Simulation summary

## intermetallic FeIr2 (space group C2/m, no. 12)
r2SCAN results
resistivity times mean free path along worst axis: 15.2 ×10⁻¹⁶ Ω m²

## intermetallic Ba3Ga4 (space group Immm, no. 71)
r2SCAN results
resistivity times mean free path along worst axis: 163 ×10⁻¹⁶ Ω m²
spin polarisation of current: 4 %

## Zn3Ga (space group P21/m)
r2SCAN results
resistivity times mean free path along worst axis: 15.8 ×10⁻¹⁶ Ω m²

## intermetallic Y2Zr3Zn2 (space group R3m, no. 160)
r2SCAN results
resistivity times mean free path along worst axis: 143 ×10⁻¹⁶ Ω m²

## intermetallic FeNi5Pt6 (space group Cmmm, no. 65)
r2SCAN results
resistivity times mean free path along worst axis: 9.76 ×10⁻¹⁶ Ω m²
spin polarisation of current: 48 %

## MnRuP (space group P-62m)
r2SCAN results
resistivity times mean free path along worst axis: 46.8 ×10⁻¹⁶ Ω m²
spin polarisation of current: -56 %

## YRu2Ga2B (yttrium ruthenium gallium boride) (space group P4/mmm, no. 123)
r2SCAN results
resistivity times mean free path along worst axis: 26.2 ×10⁻¹⁶ Ω m²

## Sr2Ag3Au (space group Fmmm)
r2SCAN results
resistivity times mean free path along worst axis: 25.8 ×10⁻¹⁶ Ω m²